Calculated properties

## InAl2As2Sb (space group P3m1)
PET-OMAD-S (machine-learned potential) results
cell volume: 158.3 Å³
number of formula units Z: 1
volume per atom: 26.39 Å³

## SnSi$_{2}$ (space group I4$_{1}$/amd)
r2SCAN meta-GGA results
volume of the unit cell: 239.1 Å³
number of atoms in the cell: 12

## CsPbI$_{2}$Br (space group Pnma)
r²SCAN+D4 results
volume of the unit cell (Z = 4): 904.6 Å³
volume per atom: 45.23 Å³

## AgSbTe$_{3}$ (space group P2$_{1}$/m)
r²SCAN+rVV10 results
unit cell volume (Z = 8): 1144 Å³